[r2SCAN with HSE06's shift] amorphous Ge28Se37S35 (remark: a learned potential made the glass; this method failed a lab check: Tauc gap, between like materials): calculated Eg (Tauc) = 1.787 eV
[HSE] tetragonal BaPr₂ZnO₅(112) surface in I4/mcm, tetragonal, top layer a half layer of Zn₂O₂, then O, from the bulk band edges (remark: 4f levels left out): surface ionization energy = 5.60 eV
[r²SCAN] monoclinic TlInCr₂O₈ in C2/m, monoclinic: avg. Bader charge (Tl) = 0.92 e, avg. Bader charge (In) = 2.10 e, avg. Bader charge (Cr) = 2.21 e, avg. Bader charge (O) = -0.93 e
[GW (G₀W₀@HSE06)] 2H-barium cobaltate in P6₃/mmc, hexagonal: calculated Eg = 2.65 eV
[r2SCAN+rVV10] C2/m Nb₆C₅ (11-1) deposited on Ibam Ti₆Ge₅ (110): interfacial work of separation = 3.76 J m-2, minimum distance across the interface d_min = 2.00 angstrom, work function difference (Nb₆C₅ minus Ti₆Ge₅) = -0.20 eV
[r2SCAN+D3(BJ)] orthorhombic AgNCO in Cmcm, orthorhombic, under biaxial strain of +2% in the (100) plane: lowest ω_opt(Γ) (< 0 if imaginary) = 27.58 1/cm
[r²SCAN] orthorhombic Ni₁₄RhAu in Amm2, orthorhombic: avg. Bader charge (Ni) = 0.06 e, avg. Bader charge (Rh) = -0.26 e, avg. Bader charge (Au) = -0.53 e
[r²SCAN] orthorhombic Cu₇Ag in Cmmm, orthorhombic: avg. Bader charge (Cu) = 0.03 e, avg. Bader charge (Ag) = -0.18 e
[r2SCAN+U] SrBiMnFeO6 in R3: phonon cut-off frequency ν_max = 704 1/cm, average phonon wavenumber = 316 1/cm, first-moment Debye temperature = 607 K, vibrational zero-point energy = 58.8 meV per atom, constant-volume specific heat capacity at 298 K = 0.399 J/(g K)
[r2SCAN with HSE06 band edges] monoclinic AgIn(SO₄)₂ in C2/m, monoclinic, hydrogen interstitial defect, at the defect's most favorable μ limit: formation energy (charge +1, Fermi level at VBM) = -0.89 eV, formation energy (charge -1, Fermi level at VBM) = 5.12 eV
[r2SCAN shifted to the HSE06 gap] Nb3O7F in Pnma: long-wavelength index of refraction = 2.12, optical dielectric constant = 4.49, optical constant n at 589 nm = 2.19, Δn(λ → ∞) = 0.063, Δn(589 nm) = 0.080, νd = 20
[r²SCAN] CaGa2Se2S2 in Cccm: ΔE(VB1–VB2) = 0.00 eV
[r²SCAN] eta carbide (Fe₂C): ρλ along the worst axis = 13.5 ×10⁻¹⁶ Ω m², spin polarization P of the electric current = -13 %
[HSE] rhombohedral In₄SeS₂ in R-3m, rhombohedral, lattice fixed to that of Bi₄SeS₂: calculated Eg = 0.00 eV
[r²SCAN] tetragonal Mo₂GeSi₃ in P4/mmm, tetragonal: volume = 13.8 A^3/atom
[r2SCAN+U] rhombohedral Ni₃PoO₆ in R3, rhombohedral: effective density of states in the valence band at 300 K = 1.4e+20 cm⁻³, valence-band separation Ev1 − Ev2 within the VBM spin channel = 0.04 eV, energy distance to the opposite-spin VBM = 0.16 eV
[r2SCAN+U] hexagonal yttrium manganate in P6₃cm, hexagonal: Pugh's ratio B/G = 2.14, longitudinal sound velocity vL = 7.24 km s⁻¹, vt = 3.88 km s⁻¹, mean acoustic wave velocity = 4.33 km s⁻¹, Debye temperature = 557 K, lower limit of lattice thermal conductivity = 1.6 W/m·K
[HSE] orthorhombic tetraindium triselenide (In₄Se₃) in Pnnm, orthorhombic, fluorine at the selenium position, on the 4g position, fractional coordinates 0.34, 0.42, 0: trap level Et − Ev (+/0) = 0.60 eV, donor ionization energy (+/0) = 0.00 eV
[r²SCAN] triclinic Y₄Zr₃O₁₂ in P-1, triclinic: closest Zr–O contact distance = 2.06 angstrom, closest Y–O contact distance = 2.18 angstrom
[r²SCAN] Ba2SrF6 in Immm, at 300 K: lattice contribution to the thermal conductivity along a within one grain of size 100 nm = 3.4 W/m·K, κL ∥ b (within one 100 nm grain) = 3.0 W/m·K, κL along c in a single 100 nm grain = 3.0 W/m·K
[r²SCAN] orthorhombic YFe₅P₃ in Pnma, orthorhombic: electronic density of states at the Fermi level N(EF) = 0.46 per eV per atom
[r2SCAN+U+rVV10] trigonal KBiMnBr₆ in P-31c, trigonal: Weiss temperature θW = -2.3 K
[HSE] orthorhombic Na₂LiGaAs₂ in Cmce, orthorhombic: calculated direct gap Eg^dir = 1.47 eV, calculated density = 3.64 g/cm³, ΔE vs. competing phases = -68 meV per atom
[r2SCAN with spin–orbit coupling] tetragonal NH₄AgMoS₄ in I-4, tetragonal, electron transport (remark: The undoped crystal's own electrons and holes change the coefficient by 10 μV/K or more up to 10¹⁸ per cm³ at 900 K, and the second set's often at heavier doping and lower temperature too. Those values hang on the gap, and on giving electrons and holes the same relaxation time. r2SCAN usually makes a gap too narrow. HSE06 gives these bands a gap of 2.02 eV): Seebeck coefficient (1e+18 cm⁻³ doping, 300 K) = -603 μV K⁻¹, Seebeck coefficient (1e+19 cm⁻³ doping, 300 K) = -405 μV K⁻¹, Seebeck coefficient (1e+20 cm⁻³ doping, 300 K) = -216 μV K⁻¹, Seebeck coefficient (1e+21 cm⁻³ doping, 300 K) = -88 μV K⁻¹